DFT results

Crystal & Space group & Theory & Remark & Energy relative to the R-3m ordering [meV/atom] \\
\hline
Sr2BiI & Imma & r2SCAN+D4+SOC & doubtful: it includes the strain energy of another functional's geometry & 30.45 \\